First-principles data

| compound | space group | functional | remark | result |
|---|---|---|---|---|
| SrPtWO₆ | P312 | HSE06 | - | theoretical least direct gap 3.48 eV; theoretical band gap with spin-orbit coupling 3.14 eV; theoretical least direct gap with spin-orbit coupling 3.14 eV |
| C₁₃H₁₈O₆ | C2 | HSE06 | - | theoretical least direct gap 4.67 eV; theoretical band gap with spin-orbit coupling 4.66 eV |
| SrHg₂F₈ | I422 | HSE06 | - | theoretical least direct gap 2.37 eV; theoretical band gap with spin-orbit coupling 2.27 eV |
| Rb₃Sm₂ErTe₆ | C2/m | HSE06 | 4f levels left out | theoretical least direct gap 2.55 eV |